{"compound": "hexagonal Y-Pd-Ag compound Y3Pd2Ag3", "space_group": "P-62m", "method": "DFT (r2SCAN)", "stiffness coefficient c11 [GPa]": 121, "stiffness coefficient c12 [GPa]": 63.6, "stiffness coefficient c13 [GPa]": 64.8, "stiffness coefficient c33 [GPa]": 107, "stiffness coefficient c44 [GPa]": 35.4}
{"compound": "orthorhombic Ta3IrN (tantalum iridium nitride)", "space_group": "Cmcm", "method": "DFT (r2SCAN)", "ε_2 at 3 eV excluding the intraband (Drude) term": 19, "ε_2 at 5 eV excluding the intraband (Drude) term": 12}